At the GGA-PBEsol level, chalcopyrite MgSnAs<sub>2</sub> (temperature: 300) shows a lattice thermal conductivity in its best direction at 300 K by the Boltzmann equation in PBEsol of 9.29 W/(m K), a mean lattice thermal conductivity with one isotope of each element at 300 K by the Boltzmann equation in PBEsol of 8.98 W/(m K), a share of the heat-carrying phonons' scattering that is by four-phonon collisions at 300 K by the Boltzmann equation in PBEsol of 13.1 %, a free path beyond which half of the heat is carried at 300 K by the Boltzmann equation in PBEsol of 210.7 nm, a lattice thermal conductivity along a at 300 K by the Boltzmann equation in PBEsol of 8.63 W/(m K) and a lattice thermal conductivity along b at 300 K by the Boltzmann equation in PBEsol of 8.63 W/(m K).